Calculated properties

TiFe$_{4}$Pd in #216, in the unit cell of ZrFe$_{4}$Pd by DFT-r2SCAN (remark: doubtful) → average nearest-neighbor distance ⟨d$_{NN}$⟩ 2.587 Å, average distance from the Ti site to its 16 nearest neighbors 2.906 Å
TiMoFe$_{4}$ in #216 by DFT-r2SCAN → occupation n_3d per Ti atom 2.8, DOS-weighted average of E − E$_{F}$ over occupied Ti 3d states -1.74 eV, occupation n_4d per Mo atom 5.5, DOS-weighted average of E − E$_{F}$ over occupied Mo 4d states -2.05 eV, occupation n_3d per Fe atom 6.7, DOS-weighted average of E − E$_{F}$ over occupied Fe 3d states -2.58 eV
a-Ca$_{0.6}$Y$_{0.4}$O$_{1.2}$/GaN stack by r2SCAN with hybrid band edges (remark: a learned potential made the glass) → hole barrier height 1.023 eV
Nb$_{3}$Sb(PO$_{4}$)$_{6}$ in #146 by DFT-r2SCAN → max. e31,f (clamped film) 0.62 C m⁻², largest energy harvesting figure of merit e$_{31}$,f²/ε 3.0 GPa
beryllium mercury zinc telluride BeHgZn₂Te₄ in No. 82 by DFT-PBEsol → lowest Γ-point phonon frequency excluding acoustic modes (imaginary reported as negative) 42.51 1/cm
BaMg2Sb2 in P-3m1, Al on Mg's site by DFT-HSE06 → (+/0) charge transition level above the VBM 1.34 eV, (+/0) charge transition level below the CBM 0.02 eV
LuVO$_{3}$ perovskite by PBEsol+DMFT at 600 K → spectral weight on magnetic ions normalised to the total at the poorer edge of the DMFT energy gap, assigned 0 if there is no gap or a broad band sets it 84 %
B$_{3}$GaN$_{4}$ in #156 by GFN1-xTB (tight binding) → hole conductivity effective mass (directional harmonic mean) 2.617 mₑ, Voigt–Reuss–Hill shear modulus 194.9 GPa, Young's modulus E in the Hill approximation 471.6 GPa, elastic stiffness c11 552.7 GPa, elastic stiffness c12 132.5 GPa
MgGeTeO$_{6}$ in #163, H interstitial defect (H$_{i}$) by r2SCAN with HSE06 band edges (remark: further charges may be stable) → N$_{unpaired}$ (q = +1) 0.00, N$_{unpaired}$ (q = 0) 1
Heusler Co$_{2}$TaAl by DFT-r2SCAN → bulk modulus B 215 GPa
Fe6Co in R-3m by DFT-PBEsol → Voigt–Reuss–Hill shear modulus 100.5 GPa, Young's modulus E in the Hill approximation 259.8 GPa, elastic stiffness c11 359.2 GPa, elastic stiffness c12 146.3 GPa, elastic stiffness c13 123.8 GPa, elastic stiffness c33 370.9 GPa
I4/mmm BaO2(001) on Fm-3m Cs2PbCl6(100) by r2SCAN+rVV10 with HSE06 band edges → valence band offset ΔE$_{v}$ (positive if lower in Cs$_{2}$PbCl$_{6}$) 1.49 eV, conduction band offset ΔE$_{c}$ (positive if lower in Cs$_{2}$PbCl$_{6}$) 2.93 eV
CuAl$_{3}$As$_{2}$Se$_{2}$ in #115 by DFT-r2SCAN → hole conductivity effective mass (directional harmonic mean) 0.499 mₑ
MgCu$_{2}$Zn$_{10}$ in #69 by DFT-r2SCAN → reflectivity at 450 nm 75 %, reflectivity at 550 nm 76 %, reflectivity at 633 nm 77 %, reflectivity at 650 nm 78 %
Pd$_{2}$CuAl in #123 by DFT-r2SCAN → second-order elastic constant C$_{11}$ 260 GPa, second-order elastic constant C$_{12}$ 120 GPa, second-order elastic constant C$_{13}$ 152 GPa, second-order elastic constant C$_{33}$ 215 GPa, second-order elastic constant C$_{44}$ 104 GPa, second-order elastic constant C$_{66}$ 89.0 GPa
K$_{4}$InGa$_{3}$S$_{8}$ in #1 by DFT-PBEsol → hole conductivity effective mass (directional harmonic mean) 1.041 mₑ, ΔH$_{mix}$ relative to KInS$_{2}$ (Pna21) and KGaS$_{2}$ (Pna21) 1.939 meV per atom
BiInTe$_{2}$ in #160, mobile electrons by r2SCAN+SOC (remark: The undoped crystal's own electrons and holes change the coefficient by 10 μV/K or more up to 10²⁰ per cm³ at 300 K, up to 10²⁰ at 600 K and up to 10²⁰ at 900 K, and the second set's often at heavier doping and lower temperature too. Those values, of which some even have their sign reversed, hang on the overlap, and on giving electrons and holes the same relaxation time. r2SCAN can close a real gap. HSE06 gives these bands no gap) → thermopower at 300 K for a doping level of 1e+18 cm⁻³ 9 μV K⁻¹, thermopower at 300 K for a doping level of 1e+19 cm⁻³ 3 μV K⁻¹, thermopower at 300 K for a doping level of 1e+20 cm⁻³ -43 μV K⁻¹, thermopower at 300 K for a doping level of 1e+21 cm⁻³ -41 μV K⁻¹
HfAu$_{2}$Zn$_{3}$ in #191 by DFT-r2SCAN → L* (CIELAB colour) 76, CIE a* 2, b* (CIELAB color) 4, C* value in CIELAB color space 5
Pb$_{3}$ZrTi$_{2}$O$_{9}$ in #8 by DFT-r2SCAN → conduction-band density-of-states effective mass 3.4 mₑ, effective density of states in the conduction band at 300 K 1.5e+20 per cm³, energy offset of the second conduction band from the first 0.51 eV, effective hole mass 0.60 mₑ, m*$_{DOS}$,h 1.0 mₑ, effective DOS N$_{v}$ (T = 300 K) 2.7e+19 per cm³
Pm$_{3}$AgO$_{6}$ in #2 by r2SCAN shifted to the HSE06 gap → long-wavelength refractive index 2.23, high-frequency dielectric constant 4.98, 589 nm refractive index 2.39, optical anisotropy Δn in the long-wavelength limit 0.420, optical anisotropy Δn (589 nm) 0.589, E$_{onset}$ (direct absorption, α = 1/μm) 2.66 eV
K$_{2}$SiO$_{2}$(NH$_{2}$)$_{2}$ in #14 by DFT-r2SCAN → maximum phonon wavenumber 3518 1/cm, mean phonon frequency 864 1/cm, equivalent Debye temperature for the first phonon frequency moment 1657 K, largest phonon band gap 1687 1/cm, zero-point energy correction 160.6 meV per atom, specific heat at constant volume at 298 K 0.917 kJ/(kg K)
MgF$_{2}$(100)/InS(010) stack by r2SCAN+rVV10 with HSE06 band edges → valence band offset ΔE$_{v}$ (positive if lower in InS) -4.92 eV, conduction band offset ΔE$_{c}$ (positive if lower in InS) 2.83 eV
Zr$_{2}$P$_{2}$O in #12 by DFT-HSE06 → near-Fermi-level density of states (DOS, window half-width ≈ 0.2 eV) 0.105 states/eV per atom
P4/mcc NbTe4(100) on F-43m ErAuSn(110) by r2SCAN+rVV10 with HSE06 band edges (remark: this method failed a lab check: a barrier's change between two metals on one substrate; 4f levels left out) → electron Schottky barrier 0.15 eV, hole Schottky barrier -0.13 eV
monolayer InSe stacked on monolayer Bi$_{2}$Te$_{2}$S by r2SCAN+rVV10 with HSE06 band edges (remark: this method failed a lab check: barrier for holes) → valence band offset ΔE$_{v}$ (positive if lower in InSe) 0.776 eV
ZnMoN$_{2}$ in #186, evaluated at temperature T = 300 K by DFT-r2SCAN → lattice thermal conductivity κ$_{L}$ 21 W/m·K, isotope-pure lattice thermal conductivity (LTC) 22 W/m·K, κ$_{L}$ at 100 nm grain size 14 W/m·K, thermal diffusivity due to phonons 7.3 mm²/s, constant-volume volumetric heat capacity ρc_v 2.85 MJ/(m³ K), C$_{v}$-weighted anharmonic phonon linewidth as % of frequency 1.2
Zr$_{2}$PtRu$_{3}$Si$_{4}$ in #115 by vdW-DF2 → V/N 16.9 A^3/atom
pyrite-type SnO2 in Pa-3 by TPSS (remark: doubtful: it includes the strain energy of another functional's geometry) → heat of formation -1.73 eV/atom; vs expt.: SnO2 (tetragonal, P42/mnm): formation enthalpy = -580.7 kJ/mol, or -2.006 eV/atom (298 K)
MnRh$_{2}$Ga in #225, -0.75% strain applied along the [001] axis by DFT-HSE06 → near-Fermi-level density of states (DOS, window half-width ≈ 0.2 eV) 0.266 states/eV per atom, spin polarization P close to the Fermi level 3.97 %, highest spin magnetic moment among all atomic sites 4.216 μ_B, strain energy 0.467 meV per atom, uniaxial stress (tension positive) -1.514 GPa
MnRhAl in #123 by DFT-r2SCAN → theoretical density 7.41 g/cm³, E$_{hull}$ (compound itself excluded from the hull) 64 meV per atom, cohesion energy 4.80 eV/atom, N(E$_{F}$) 0.40 per eV per atom
Cu$_{4}$Ag$_{3}$ in #139 by DFT-r2SCAN → occupation n_3d per Cu atom 9.8, DOS-weighted average of E − E$_{F}$ over occupied Cu 3d states -2.87 eV, occupation n_4d per Ag atom 9.9, DOS-weighted average of E − E$_{F}$ over occupied Ag 4d states -4.93 eV
HfPt$_{9}$In$_{2}$ in #123 by DFT-r2SCAN → bulk modulus B 227 GPa